Computed values

Mo3B (space group Cmcm) | DFT-r2SCAN | distance to the convex hull 79 meV per atom | cohesive energy 5.95 eV atom⁻¹ | density of states at the Fermi energy 0.63 per eV per atom | Sommerfeld constant without mass enhancement 5.92 mJ/(mol K²) | theoretical density 9.43 g/cc
Y8As3PS4 (space group R-3m) | DFT-r2SCAN | distance to the convex hull 7 meV per atom | cohesive energy 5.64 eV atom⁻¹ | density of states at the Fermi energy 0.31 per eV per atom | Sommerfeld constant without mass enhancement 11.8 mJ/(mol K²) | theoretical density 5.00 g/cc
Pd5InSe2 (space group I4/mmm) | r²SCAN+rVV10 | distance to the convex hull 22 meV per atom | cohesive energy 4.21 eV atom⁻¹ | density of states at the Fermi energy 0.45 per eV per atom | Sommerfeld constant without mass enhancement 8.48 mJ/(mol K²) | theoretical density 9.23 g/cc
Mn2S3 (space group P-31c) | DFT-r2SCAN | distance to the convex hull 41 meV per atom | cohesive energy 3.94 eV atom⁻¹ | density of states at the Fermi energy 0.41 per eV per atom | Sommerfeld constant without mass enhancement 4.85 mJ/(mol K²) | theoretical density 3.73 g/cc